DFT results

glassy GeSiTe (atomic ratio Ge:Si:Te = 21:19:60) by r2SCAN+rVV10 (remark: a learned potential made the glass) -> mass density 4.823 g cm⁻³, Young modulus 22.183 GPa, mean coordination number 2.790, bond length averaged over all bonds 2.598 Å, formation energy E_f 0.033 eV/atom
orthorhombic Pb2SiS4 (lead thiosilicate) [Ama2] by r2SCAN meta-GGA -> ρ 5.431 g cm⁻³, average distance from each atom to its closest neighbor 2.341 Å, a-axis lattice constant 9.679 Å, unit cell dimension b 9.923 Å, lattice parameter c 7.268 Å, first-shell ⟨d⟩ at the Pb site 3.018 Å [experiment: Pb2SiS4 (monoclinic, P21/c): density = 5.51 g/cm³ (calculated from X-ray cell)]
tetragonal LaBP2 [I-42d] by HSE06+D3 -> ρ 5.13 g cm⁻³, energy above the convex hull of competing phases 372 meV per atom
glassy Al–Si–La–O–N (21.7 at.% Al, 14.2 at.% Si, 3.6 at.% La, 49 at.% O and 11.5 at.% N) by a learned potential -> mass density 3.215 g cm⁻³, atomic number density ρ_0 79.90 atoms/nm³, ⟨CN_cation⟩ 4.462
glassy GeTeSe (atomic ratio Ge:Te:Se = 49:27:24) by r2SCAN+rVV10 (remark: a learned potential made the glass) -> mass density 5.208 g cm⁻³, Young modulus 29.8 GPa, mean coordination number 2.96, bond length averaged over all bonds 2.615 Å, formation energy E_f -0.0220 eV/atom
tetragonal CaGa5Si3 [P4/nmm] by r2SCAN meta-GGA -> ρ 4.14 g cm⁻³, energy above the convex hull of competing phases 162 meV per atom, E_coh 3.44 eV/atom, density of states at the Fermi level 0.22 per eV per atom
tetragonal MgBeSn2As4 [I-4] by r2SCAN+rVV10 -> ρ 4.82 g cm⁻³, energy above the convex hull of competing phases 23 meV per atom, E_coh 3.41 eV/atom
BaFBr [Pnma] by r2SCAN meta-GGA -> ρ 4.147 g cm⁻³, average distance from each atom to its closest neighbor 2.806 Å, a-axis lattice constant 7.614 Å, unit cell dimension b 4.548 Å, lattice parameter c 10.93 Å, mean bond length between the F site and its 3 nearest neighbours 2.556 Å [experiment: BaFBr (tetragonal, P4/nmm): density = 4.96 g/cm³]
rhombohedral Sn3Sb4 [R-3m] by r2SCAN+rVV10 -> ρ 6.85 g cm⁻³, energy above the convex hull of competing phases 19 meV per atom, E_coh 3.08 eV/atom, density of states at the Fermi level 0.33 per eV per atom
trigonal TiZrSSe3 [P3m1] by r2SCAN+rVV10 -> ρ 4.869 g cm⁻³, average distance from each atom to its closest neighbor 2.581 Å, a-axis lattice constant 3.646 Å, lattice parameter c 12.09 Å, mean bond length between the Zr site and its 6 nearest neighbours 2.612 Å
ZnSnAsP [I212121] by r2SCAN+rVV10 -> ρ 5.10 g cm⁻³, energy above the convex hull of competing phases 4 meV per atom, E_coh 3.18 eV/atom
orthorhombic Sc3Rh2Ga9 [Immm] by r2SCAN meta-GGA -> ρ 7.01 g cm⁻³, energy above the convex hull of competing phases 20 meV per atom, E_coh 4.13 eV/atom, density of states at the Fermi level 0.32 per eV per atom
orthorhombic Mn2FeIrP2 [Pmc2_1] by r2SCAN meta-GGA -> ρ 9.02 g cm⁻³, energy above the convex hull of competing phases 19 meV per atom, E_coh 4.73 eV/atom, density of states at the Fermi level 0.56 per eV per atom
rhombohedral Cs2InBi3 [R3m] by r2SCAN+rVV10 -> ρ 7.49 g cm⁻³, E_coh 2.35 eV/atom, density of states at the Fermi level 0.51 per eV per atom
orthorhombic TmAgSe2 [Pnma] by r2SCAN meta-GGA -> ρ 7.29 g cm⁻³, energy above the convex hull of competing phases 0 meV per atom [experiment: TmAgSe2 (orthorhombic, AgErSe2 type, P212121): density = 7.35 g/cm³ (X-ray density)]
orthorhombic Ba2Pb2Ti3O10 [Fmm2] by r2SCAN meta-GGA -> ρ 7.07 g cm⁻³, energy above the convex hull of competing phases 33 meV per atom, E_coh 5.94 eV/atom
orthorhombic GeO (germanium monoxide) [P2_12_12_1] by r2SCAN meta-GGA -> ρ 4.77 g cm⁻³, energy above the convex hull of competing phases 190 meV per atom, E_coh 4.53 eV/atom
TiNbMn2Si2 [Pmn21] by r2SCAN meta-GGA -> ρ 6.04 g cm⁻³, energy above the convex hull of competing phases 14 meV per atom, E_coh 5.11 eV/atom, density of states at the Fermi level 0.52 per eV per atom
LaF3 [P63cm] by r2SCAN meta-GGA -> ρ 5.95 g cm⁻³ [experiment: LaF3 (P-3c1): density = 5.936 g/cm³]
triclinic NbWTe4 [P-1] by r2SCAN meta-GGA -> ρ 8.04 g cm⁻³, E_coh 4.22 eV/atom, density of states at the Fermi level 0.445 per eV per atom
rhombohedral K2Ta4O11 [R-3c] by r2SCAN meta-GGA -> ρ 7.71 g cm⁻³, energy above the convex hull of competing phases -16 meV per atom, E_coh 6.83 eV/atom
monoclinic MgBe2Se3 [Cc] by r2SCAN+rVV10 -> ρ 3.91 g cm⁻³, energy above the convex hull of competing phases 56 meV per atom, E_coh 4.01 eV/atom
ZrTe4 [P4/mcc] by r2SCAN meta-GGA -> ρ 6.12 g cm⁻³, energy above the convex hull of competing phases 24 meV per atom, E_coh 3.61 eV/atom, density of states at the Fermi level 0.19 per eV per atom
hexagonal Ti6InGa [P-6m2] by r2SCAN meta-GGA -> ρ 5.726 g cm⁻³, average distance from each atom to its closest neighbor 2.865 Å, a-axis lattice constant 5.796 Å, lattice parameter c 4.702 Å, mean bond length between the Ga site and its 12 nearest neighbours 2.881 Å
Au2RuO6 [C2/m] by r2SCAN meta-GGA -> ρ 7.51 g cm⁻³, energy above the convex hull of competing phases 223 meV per atom, E_coh 3.61 eV/atom
amorphous Ta73Ti22Bi5 oxide by r2SCAN+rVV10 (remark: a learned potential made the glass) -> mass density 6.995 g cm⁻³, Young modulus 93.276 GPa, ⟨CN_cation⟩ 5.701, bond length averaged over all bonds 1.979 Å, formation energy E_f -3.015 eV/atom
Ca2CuAu4Si3 [P-4m2] by r2SCAN meta-GGA -> ρ 8.94 g cm⁻³
rhombohedral TiTa2Si2N6 [R-3m] by r2SCAN meta-GGA -> ρ 7.93 g cm⁻³, E_coh 6.71 eV/atom, density of states at the Fermi level 0.09 per eV per atom
tetragonal Ho4HfIr5 [P4/mmm] by r2SCAN meta-GGA -> ρ 15.70 g cm⁻³, energy above the convex hull of competing phases 3 meV per atom, density of states at the Fermi level 0.35 per eV per atom
glassy Al–P–O (29.2 at.% Al, 7.7 at.% P and 63.1 at.% O) by r2SCAN+rVV10 (remark: a learned potential made the glass) -> mass density 2.848 g cm⁻³, Young modulus 109.177 GPa, ⟨CN_cation⟩ 4.368, bond length averaged over all bonds 1.747 Å, formation energy E_f -3.018 eV/atom
orthorhombic Mg2Cr3N5 [Cmc2_1] by r2SCAN meta-GGA -> ρ 3.95 g cm⁻³, energy above the convex hull of competing phases 112 meV per atom, E_coh 4.54 eV/atom, density of states at the Fermi level 0.23 per eV per atom
glassy Hf–Zr–O (21.3 at.% Hf, 12 at.% Zr and 66.7 at.% O) by r2SCAN+rVV10 (remark: a learned potential made the glass) -> mass density 8.020 g cm⁻³, Young modulus 147.718 GPa, ⟨CN_cation⟩ 6.395, bond length averaged over all bonds 2.114 Å, formation energy E_f -3.696 eV/atom